First-principles data

When CaLaCuAl (F-43m, #216) is calculated with r2SCAN, the partial DOS of Ca 3d states at EF per eV and Ca atom is 0.38, the partial DOS of La 5d states at EF per eV and La atom is 0.78, the partial DOS of La 4f states at EF per eV and La atom is 0.13, the partial DOS of Cu 3d states at EF per eV and Cu atom is 0.16 and the partial DOS of Al 3p states at EF per eV and Al atom is 1.20.

When CsYbGeTe3 (Cmcm) is calculated with r2SCAN+rVV10, the partial DOS of Yb 5d states at EF per eV and Yb atom is 0.077, the partial DOS of Yb 4f states at EF per eV and Yb atom is 3.83, the partial DOS of Ge 4s states at EF per eV and Ge atom is 0.23, the partial DOS of Ge 4p states at EF per eV and Ge atom is 0.034, the partial DOS of Te 5s states at EF per eV and Te atom is 0.004 and the partial DOS of Te 5p states at EF per eV and Te atom is 0.17.

When Mg3Ir2Ga (Fd-3m, #227) is calculated with r2SCAN, the partial DOS of Ir 5d states at EF per eV and Ir atom is 0.38, the partial DOS of Ga 4s states at EF per eV and Ga atom is 0.12 and the partial DOS of Ga 4p states at EF per eV and Ga atom is 0.28.

We ran r2SCAN on La3Ir3Zn2 (Cmcm, #63) and found that its partial DOS of La 5d states at EF per eV and La atom is 0.63, its partial DOS of La 4f states at EF per eV and La atom is 0.066, its partial DOS of Ir 5d states at EF per eV and Ir atom is 0.40 and its partial DOS of Zn 3d states at EF per eV and Zn atom is 0.012.

When Sc2Pd4In3 (P-3m1, #164) is calculated with r2SCAN, the partial DOS of Sc 3d states at EF per eV and Sc atom is 0.66, the partial DOS of Pd 4d states at EF per eV and Pd atom is 0.20, the partial DOS of In 5s states at EF per eV and In atom is 0.036 and the partial DOS of In 5p states at EF per eV and In atom is 0.39.

We ran r2SCAN+rVV10 on Y6BiSb2Te3 (C2/m, #12) and found that its partial DOS of Y 4d states at EF per eV and Y atom is 0.65, its partial DOS of Bi 6s states at EF per eV and Bi atom is 0.005, its partial DOS of Bi 6p states at EF per eV and Bi atom is 0.10, its partial DOS of Sb 5s states at EF per eV and Sb atom is 0.004, its partial DOS of Sb 5p states at EF per eV and Sb atom is 0.071 and its partial DOS of Te 5s states at EF per eV and Te atom is 0.005.

We ran r2SCAN on Y4RuRh (I41/amd, #141) and found that its partial DOS of Y 4d states at EF per eV and Y atom is 0.64, its partial DOS of Ru 4d states at EF per eV and Ru atom is 0.20 and its partial DOS of Rh 4d states at EF per eV and Rh atom is 0.095.

When BaAu2InS4 (I222, #23) is calculated with r2SCAN+rVV10, the partial DOS of Ba 5d states at EF per eV and Ba atom is 0.028, the partial DOS of Au 5d states at EF per eV and Au atom is 0.36, the partial DOS of In 5s states at EF per eV and In atom is 0.010, the partial DOS of In 5p states at EF per eV and In atom is 0.029 and the partial DOS of S 3p states at EF per eV and S atom is 0.33.

When Ca2NiPtP2 (Pmc21, #26) is calculated with r2SCAN, the partial DOS of Ca 3d states at EF per eV and Ca atom is 0.052, the partial DOS of Ni 3d states at EF per eV and Ni atom is 0.22, the partial DOS of Pt 5d states at EF per eV and Pt atom is 0.057 and the partial DOS of P 3p states at EF per eV and P atom is 0.090.

When PdGa4Al (I4/mcm, #140) is calculated with r2SCAN, the partial DOS of Pd 4d states at EF per eV and Pd atom is 0.070, the partial DOS of Ga 4s states at EF per eV and Ga atom is 0.052, the partial DOS of Ga 4p states at EF per eV and Ga atom is 0.13 and the partial DOS of Al 3p states at EF per eV and Al atom is 0.094.

When MnPd5Au6 (Cmmm, #65) is calculated with r2SCAN, the partial DOS of Mn 3d states at EF per eV and Mn atom is 0.11, the partial DOS of Pd 4d states at EF per eV and Pd atom is 0.42 and the partial DOS of Au 5d states at EF per eV and Au atom is 0.11.

We ran r2SCAN+rVV10 on Ag4CuSe4 (P1, #1) and found that its partial DOS of Ag 4d states at EF per eV and Ag atom is 0.097, its partial DOS of Cu 3d states at EF per eV and Cu atom is 0.30 and its partial DOS of Se 4p states at EF per eV and Se atom is 0.45.